First-principles data

Crystal & Symmetry & Theory & Stiffness matrix element C44 [GPa] & VRH Poisson's ratio & Polycrystalline longitudinal sound velocity [km/s] & Isotropic aggregate V$_S$ [km/s] & Debye temperature Θ$_D$ from the average sound velocity [K] \\
\hline
magnesium gallium phosphide (MgGaP) & P4/nmm, tetragonal & SevenNet-l3i5 (machine-learned potential) & 16.54 & 0.336 & 4.749 & 2.362 & 294.0 \\
Ba5Sb2OS & P4/mmm & MACE-MPA-0 (machine-learned potential) & 16.86 & 0.255 & 3.466 & 1.989 & 196.6 \\